CaIn₂P₂(0001)/TiS₃(001) stack
functional: r2SCAN+rVV10 with HSE06 band edges
Ev(CaIn₂P₂) - Ev(TiS₃): 0.07 eV
Ec(CaIn₂P₂) - Ec(TiS₃): 0.13 eV

KAgO(110)/TiO₂(101) (P4₂/mnm) stack
functional: r2SCAN+rVV10 with HSE06 band edges
Ev(KAgO) - Ev(TiO₂): -0.44 eV
Ec(KAgO) - Ec(TiO₂): -0.85 eV

GdTaO₄(001)/triclinic HfZrO₄(001) [baddeleyite (001)] stack
functional: r2SCAN+rVV10 with HSE06 band edges
remark: 4f levels left out
Ev(GdTaO₄) - Ev(HfZrO₄): -0.25 eV
Ec(GdTaO₄) - Ec(HfZrO₄): -0.02 eV

BaHfN₂(001)/RuP₂(101) stack
functional: r2SCAN+rVV10 with HSE06 band edges
Ev(BaHfN₂) - Ev(RuP₂): 0.17 eV
Ec(BaHfN₂) - Ec(RuP₂): 1.26 eV

MnPS₃(001)/cubic ZrO₂(111) stack
functional: r2SCAN+rVV10 with HSE06 band edges
Ev(MnPS₃) - Ev(ZrO₂): 0.50 eV
Ec(MnPS₃) - Ec(ZrO₂): -1.51 eV

I-42d CdSnAs2(100) on F-43m CdSe(100), fit 3
functional: r2SCAN+rVV10 with HSE06 band edges
remark: not checked against measurements
Ev(CdSnAs₂) - Ev(CdSe): 0.65 eV
Ec(CdSnAs₂) - Ec(CdSe): -0.55 eV

SrS(100)/Mg₂NF(001) stack, coincidence cell 2
functional: r2SCAN+rVV10 with HSE06 band edges
Ev(SrS) - Ev(Mg₂NF): -0.557 eV
Ec(SrS) - Ec(Mg₂NF): -0.814 eV

Bi₂Se₃O₁₀(110)/SiGe(110) stack
functional: r2SCAN+rVV10 with HSE06 band edges
Ev(Bi₂Se₃O₁₀) - Ev(SiGe): -3.11 eV
Ec(Bi₂Se₃O₁₀) - Ec(SiGe): 0.573 eV